Calculated properties

Within GFN1-xTB (tight binding), ZB GaAs (+2.4% uniaxial strain along [111]) is found to have a lowest optical phonon at the zone centre (negative if imaginary) of 199.4 cm⁻¹. Within GGA-PBEsol, LiLaOS (space group No. 129) is found to have a lowest optical phonon at the zone centre (negative if imaginary) of 90.06 cm⁻¹, a mean lattice thermal conductivity at 300 K of 8.368 W/(m K), a lattice thermal conductivity across the c axis at 300 K of 10.87 W/(m K) and a mean lattice thermal conductivity at 300 K with a single isotope of each element of 8.556 W/(m K). Within GGA-PBEsol, MnPtCu2 (space group I4/mmm) (+4.5% uniaxial strain along [110]) is found to have a lowest optical phonon at the zone centre (negative if imaginary) of 154.6 cm⁻¹. Hf5Zn (space group No. 189) was studied in HSE06, where its lowest optical phonon at the zone centre (negative if imaginary) equals 56.48 cm⁻¹. Hf2Ti2CN2 (space group No. 44) was studied in GGA-PBEsol, where its lowest optical phonon at the zone centre (negative if imaginary) equals 132.9 cm⁻¹, its electron-phonon coupling constant λ equals 0.604 and its electrons' mean free path at 300 K equals 3.449 nm. ZrTiPt (space group No. 129) was studied in PET-OMat-S (machine-learned potential), where its lowest optical phonon at the zone centre (negative if imaginary) equals 68.57 cm⁻¹. Cs4Cu3Ag (space group No. 25) (-1% biaxial strain in the (001) plane) was studied in GGA-PBEsol, where its lowest optical phonon at the zone centre (negative if imaginary) equals 17.35 cm⁻¹. Within GGA-PBEsol, Zr2CuAs4 (space group No. 115) (+0.75% biaxial strain in the (001) plane) is found to have a lowest optical phonon at the zone centre (negative if imaginary) of 86.09 cm⁻¹. Within GGA-PBEsol, TaRuCoZn (space group No. 216) is found to have a lowest optical phonon at the zone centre (negative if imaginary) of 174.9 cm⁻¹. Within PET-OMAD-S (machine-learned potential), TaPt (space group No. 63) (+3% biaxial strain in the (010) plane, other dimensions held) is found to have a lowest optical phonon at the zone centre (negative if imaginary) of 70.97 cm⁻¹. Within PET-OMat-S (machine-learned potential), ordered In0.8Ga0.2As (space group No. 44) is found to have a lowest optical phonon at the zone centre (negative if imaginary) of 45.41 cm⁻¹. TiSi2C3 (space group No. 186) (+1% uniaxial strain along [0001]) was studied in r²SCAN, where its lowest optical phonon at the zone centre (negative if imaginary) equals 56.12 cm⁻¹, its mean lattice thermal conductivity at 300 K equals 125.4 W/(m K), its lattice thermal conductivity across the c axis at 300 K equals 161.4 W/(m K), its lattice thermal conductivity along the c axis at 300 K equals 53.28 W/(m K) and its mean lattice thermal conductivity at 300 K with a single isotope of each element equals 141.2 W/(m K).